DFT results

rhombohedral Fe4Co3Pt intermetallic (#166); r²SCAN; conventional cell volume (hexagonal axes, Z = 3): 292.8 Å³
sursassite Mn2Al3Si3O11(OH)3; HSEsol; conventional cell volume (50 atoms): 444.5 Å³